First-principles data

compound & symmetry & case & functional & remark & result \\
\hline
orthorhombic FeAu$_{3}$ & Pmmn & with the lattice vectors of TaAu$_{3}$ & DFT-r2SCAN & - & lowest zone-center optical phonon frequency (negative if imaginary) 28.26 cm^-1 \\
orthorhombic Mg$_{3}$Hf$_{2}$TiIr$_{3}$Al$_{3}$ & Imm2 & +1.5% biaxial strain parallel to (001), zero out-of-plane strain & DFT-PBEsol & - & lowest zone-center optical phonon frequency (negative if imaginary) 75.20 cm^-1 \\
In4AsP3 & Pm-3m & +2% uniaxial strain along [110], other dimensions held & DFT-PBEsol & - & lowest zone-center optical phonon frequency (negative if imaginary) 35.18 cm^-1 \\
trigonal MnCdZnO$_{3}$ & P$\bar{3}$m1 & with the lattice vectors of MgCdZnO$_{3}$ & DFT-PBEsol & - & lowest zone-center optical phonon frequency (negative if imaginary) 31.88 cm^-1 \\
Ga5P4Sb & Cm & - & DFT-r2SCAN & - & lowest zone-center optical phonon frequency (negative if imaginary) 63.10 cm^-1 \\
rhombohedral Cs$_{3}$Au$_{3}$P$_{2}$ & R$\bar{3}$m & uniaxial strain ∥ [11$\bar{2}$0]: +0.75% & DFT-r2SCAN & - & lowest zone-center optical phonon frequency (negative if imaginary) 32.89 cm^-1 \\
cubic LaYAuZn & F$\bar{4}$3m & - & PET-OMat-S (machine-learned potential) & - & lowest zone-center optical phonon frequency (negative if imaginary) 56.37 cm^-1 \\
CaAs2S4 & R-3m & - & SevenNet-l3i5+D3(BJ) (machine-learned potential) & - & lowest zone-center optical phonon frequency (negative if imaginary) 24.04 cm^-1 \\
BaCaMn4Sb4 & Pm & - & PET-OMat-S (machine-learned potential) & doubtful: it relaxed to a cell whose proportions differ from the given one's by over 8% & lowest zone-center optical phonon frequency (negative if imaginary) 54.53 cm^-1 \\
alpha′-Ag3In & Pm-3m & - & DFT-PBEsol & - & lowest zone-center optical phonon frequency (negative if imaginary) 97.31 cm^-1; λ$_{e}$-ph 0.305; electron mean free path at room temperature 18.47 nm \\
Sc2SrSnO6 & R3 & - & DFT-r2SCAN & - & lowest zone-center optical phonon frequency (negative if imaginary) 116.5 cm^-1; average electronic part of the relative permittivity 4.086; directionally averaged long-wavelength refractive index 2.021; Δn (n$_{e}$ − n$_{o}$) -0.068 \\
rhombohedral Pb$_{2}$Sn$_{2}$MgTe$_{5}$ & R3m & - & DFT-PBEsol & - & lowest zone-center optical phonon frequency (negative if imaginary) 35.93 cm^-1 \\
trigonal HfP$_{2}$O$_{6}$F$_{2}$ & P$\bar{3}$m1 & - & r²SCAN+D3(BJ) & - & lowest zone-center optical phonon frequency (negative if imaginary) 24.60 cm^-1 \\
Ti2Sn2Te3SSe4 & P1 & +2.4% shear strain between [010] and [001] & SevenNet-l3i5 (machine-learned potential) & - & lowest zone-center optical phonon frequency (negative if imaginary) 16.21 cm^-1 \\
hexagonal Sc$_{2}$N & P6$_{3}$mc & biaxial ε$_{∥}$ = +3.6%, (11$\bar{2}$0) plane & PET-MAD-S 1.6 (machine-learned potential) & - & lowest zone-center optical phonon frequency (negative if imaginary) 53.82 cm^-1 \\
rhombohedral ordered In$_{0.5}$Ga$_{0.5}$N & R$\bar{3}$m & - & DFT-r2SCAN & doubtful: the pseudopotential, basis or grid may have caused an error & lowest zone-center optical phonon frequency (negative if imaginary) 136.2 cm^-1 \\
Sc2C & P-3m1 & +1% biaxial strain in the (0001) plane & DFT-r2SCAN & - & lowest zone-center optical phonon frequency (negative if imaginary) 201.0 cm^-1 \\
trigonal V$_{6}$N & P$\bar{3}$1m & - & DFT-PBEsol & - & lowest zone-center optical phonon frequency (negative if imaginary) -70.83 cm^-1 \\
trigonal Y$_{3}$Te$_{2}$Se & P$\bar{3}$m1 & - & DFT-r2SCAN & - & lowest zone-center optical phonon frequency (negative if imaginary) 85.94 cm^-1 \\
cubic ZrIrCoAl & F$\bar{4}$3m & - & DFT-HSE06 & - & lowest zone-center optical phonon frequency (negative if imaginary) 165.8 cm^-1 \\
InAl2GaAsSb3 & Pm & - & PET-MAD-S 1.6 (machine-learned potential) & - & lowest zone-center optical phonon frequency (negative if imaginary) 37.26 cm^-1 \\
CrPb3SeTe3 & R3m & - & SevenNet-l3i5 (machine-learned potential) & - & lowest zone-center optical phonon frequency (negative if imaginary) 29.96 cm^-1 \\
tetragonal Sc$_{5}$Co$_{4}$Pt & P4/mmm & - & PET-OMat-S (machine-learned potential) & - & lowest zone-center optical phonon frequency (negative if imaginary) 53.25 cm^-1 \\
Na2TlInBr4 & P2/m & +3% uniaxial strain along [100] & DFT-PBEsol & - & lowest zone-center optical phonon frequency (negative if imaginary) 29.19 cm^-1 \\
rhombohedral Au$_{3}$VSSe$_{3}$ & R3m & - & DFT-HSE06 & - & lowest zone-center optical phonon frequency (negative if imaginary) 29.05 cm^-1 \\
orthorhombic AgNCO & Cmcm & biaxial ε$_{∥}$ = +2%, (100) plane & HSE06+D3 & doubtful: it relaxed to a cell whose proportions differ from the given one's by over 8% & lowest zone-center optical phonon frequency (negative if imaginary) 22.67 cm^-1 \\
hexagonal LaCu$_{2}$Ga$_{3}$ & P6/mmm & biaxial ε$_{∥}$ = +0.8%, (10$\bar{1}$0) plane & DFT-PBEsol & - & lowest zone-center optical phonon frequency (negative if imaginary) 77.54 cm^-1 \\
tetragonal Pt$_{3}$Cu & I4/mmm & - & DFT-r2SCAN & - & lowest zone-center optical phonon frequency (negative if imaginary) 72.62 cm^-1 \\
tetragonal ScAsSe & I4/mmm & - & DFT-PBEsol & - & lowest zone-center optical phonon frequency (negative if imaginary) -142.4 cm^-1 \\
orthorhombic La$_{2}$NiZn & Amm2 & - & DFT-r2SCAN & - & lowest zone-center optical phonon frequency (negative if imaginary) 50.32 cm^-1 \\
tetragonal SrMg$_{2}$Hg$_{2}$ & I4/mmm & - & DFT-r2SCAN & - & lowest zone-center optical phonon frequency (negative if imaginary) 49.48 cm^-1 \\
Ba2ZnO3 & Immm & - & BEEF-vdW & - & lowest zone-center optical phonon frequency (negative if imaginary) -82.59 cm^-1 \\